HSE06 with spin–orbit coupling predicts that p-type transport in ordered Ga0.5Al0.5Te [P-6m2] has a S at carrier concentration 1e+18 cm⁻³ and T = 600 K of 474 μV K⁻¹, a S at carrier concentration 1e+19 cm⁻³ and T = 600 K of 280 μV K⁻¹ and a S at carrier concentration 1e+20 cm⁻³ and T = 600 K of 111 μV K⁻¹.

DFT (r2SCAN) gives YVO4 [I41/amd] (temperature: 300) a lattice thermal conductivity along [001] at 300 K obtained by solving the BTE with r2SCAN force constants of 11.30 W m⁻¹ K⁻¹. When it is measured, the thermal conductivity is 9.5 W/(m K) (single crystal, along c, undoped, approximate literature average).

HSE06+D3 gives Sc2SiI2 [R-3m] a calculated E_g (direct) of 0.93 eV, a density of 4.67 g cm⁻³ and a signed distance to the hull of all other phases (positive above) of 26 meV/atom.

DFT (r2SCAN) predicts that CaLaON [R3m] has an EFG V_zz (N) of 1.30 ×10²¹ V/m², a η of the EFG at N of 0.00, a N quadrupolar coupling magnitude of 0.644 MHz and a highest nuclear quadrupole resonance frequency of nitrogen of 0.483 MHz.

hybrid DFT (HSE06) predicts that Ba2IrAuN (barium iridium gold nitride) [P4/mmm] has a lowest zone-center optical phonon frequency (negative if imaginary) of 33.90 cm⁻¹.

r2SCAN+U gives SrHfVO5 (strontium hafnium vanadium oxide) [C2/c] an atomic volume of 14.2 Å³/atom.

DFT (r2SCAN) gives the Y-Pt-Al compound YPtAl3 [P21/m] a lightness (L*) of 79, an a* of -1, a CIELAB yellow-blue coordinate b* of 4 and a chroma C* of 5.

DFT (r2SCAN) gives BaP10 (barium phosphide) [Cmc21] an ε_s of 12.6.